Calculated properties

CdZnSSe (space group Pmn2_1) | DFT-r2SCAN | mean clamped-ion dielectric constant 5.874 | directionally averaged long-wavelength refractive index 2.424
Ti8C5 (space group R-3m), (0001) surface, ending in half a plane of C over 4 Ti | DFT-r2SCAN | work function φ 4.77 eV
Mg2AuBi (space group P4/mmm) | DFT-r2SCAN | Bi quadrupolar coupling constant C_Q (absolute value) 225 MHz | max. NQR freq. (Bi) 37.5 MHz
Sc2ZrMoO8 (space group Cmmm) | DFT-r2SCAN | elastic constant C44 76.3 GPa | elastic constant C55 113 GPa | elastic constant C66 34.2 GPa
CoGe2 (space group Cmce) | DFT-r2SCAN | α_V/3 at 1000 K 13.9 10⁻⁶/K
Ba4LaCrTi4O15 (space group Cmmm) | r²SCAN+U | hull distance 8 meV per atom | density ρ 6.20 g cm⁻³
amorphous yttrium-oxygen (40 at.% Y and 60 at.% O), Bi_{Y}, site average | DFT-r2SCAN (remark: the same calculation in HSE06 failed its lab check; a learned potential made the glass) | E(2+/1+) - E_VBM 0.85 eV | E(1+/0) - E_VBM 0.56 eV | E(0/1-) - E_VBM 3.23 eV | E(2+/0) - E_VBM 0.70 eV
SnWS2Se2 (space group Cm) | r²SCAN+SOC | calculated bandgap 0.00 eV
nickel(001)/lithium oxide (111) (antifluorite type) | r²SCAN+rVV10 with HSE06 band edges | φ_Bn 4.46 eV
La2YPt4Ge3 (space group P-4m2) | DFT-r2SCAN | total DOS at the Fermi energy calculated with SOC 0.67 per eV per atom
Tl2InSn2Cl7 (space group Imm2) | r²SCAN+rVV10 | electric field gradient V_zz at Tl -7.34 ×10²¹ V/m² | asymmetry parameter of the electric field gradient at Tl 0.55 | electric field gradient V_zz at In -0.90 ×10²¹ V/m² | asymmetry parameter of the electric field gradient at In 0.78 | In quadrupolar coupling constant C_Q (absolute value) 16.9 MHz | max. NQR freq. (In) 2.67 MHz
Pt14AgSb (space group Cmmm) | DFT-r2SCAN | L* 88 | CIELAB red-green coordinate a* 0.00 | b* value 6 | metric chroma C*_ab 6
copper(100) on a Mn2Au(001) substrate | r²SCAN+rVV10 | ideal work of separation (W_sep) 2.89 J/m^2 | shortest nearest-neighbor distance across the interface 2.47 Å | ΔΦ (film relative to the substrate) -0.0455 eV
Cd3BeTe4 (space group I-42m) | r²SCAN+rVV10 | conduction-band density-of-states effective mass 0.13 m_0 | effective conduction band density of states (300 K) 1.2e+18 per cm³ | energy separation to the next conduction band 0.89 eV | effective mass of holes 0.55 m_0 | density of states effective mass of holes 1.1 m_0 | effective density of states for holes at T = 300 K 3e+19 per cm³
FePd2Au (space group P4/mmm), spins parallel | BEEF-vdW | D(E) averaged from about 0.4 eV below to about 0.4 eV above E_F 0.743 states/eV per atom | spin polarisation near the Fermi level -59.31 % | maximum local spin moment 3.113 Bohr magnetons
magnesia, (Sc_{Mg}–B_{Mg}) defect complex | DFT-HSE06 | binding energy of the complex (positive = bound) for Fermi energy at the valence band edge 0.11 eV | binding energy of the complex (positive = bound) for Fermi energy at mid-gap 0.11 eV | binding energy of the complex (positive = bound) for neutral defects 0.95 eV